Simulation summary

TiGeTe4 (Cmc21) by r²SCAN+D4 -> mode-averaged phonon linewidth normalized by frequency at 300 K in r2SCAN with van der Waals corrections 1.5 %, κ$_L$,max/κ$_L$,min (r2SCAN+vdW, 300 K) 8.1, Λ at κ$_{cum}$/κ$_L$ = 0.5 (r2SCAN phonon BTE, 300 K) 32.3 nm, average LTC at 300 K excluding isotope scattering, from r2SCAN Boltzmann transport calculations 3.05 W/(m·K), highest directional κ$_L$ at 300 K (r2SCAN+vdW) 6.1 W/(m·K), four-phonon scattering fraction for heat-carrying modes at 300 K from the Boltzmann transport equation with r2SCAN 8 %